Calculated properties

Hf(CN2)2 [Pbcn]; r2SCAN; isochoric heat capacity (50 K) 22.4 J/(mol K); isochoric heat capacity (100 K) 52.5 J/(mol K); isochoric heat capacity (200 K) 91.0 J/(mol K); isochoric heat capacity (298 K) 112.0 J/(mol K); isochoric heat capacity (600 K) 141.4 J/(mol K); isochoric heat capacity (1000 K) 157.5 J/(mol K)
AlMoNbC [P-3m1]; PBEsol+DMFT; electronic heat capacity coefficient γ 4.132 mJ/(mol K²)
InV2C [P63/mmc]; PBEsol+DMFT; electronic heat capacity coefficient γ 6.984 mJ/(mol K²)
BiGaTi2S6 [P21/m]; r2SCAN; energy above hull 64 meV/atom; cohesive energy 4.31 eV/atom; states at Fermi level 0.14 per eV per atom; unenhanced Sommerfeld coefficient 3.4 mJ/(mol K²); density 4.36 g/cm³; formation energy with spin-orbit coupling -1.058 eV/atom